Computed values

At the HSE06 level, the (100) surface of LiNdTi2O6 in Pmc21 (ending in half a plane of LiO over O, from the bulk band edges) (remark: 4f levels left out) shows a CBM depth below vacuum of 3.59 eV.
According to r²SCAN+rVV10, monoclinic VCaCsS4 in P21/m, monoclinic has a calculated density of 3.04 g/cc.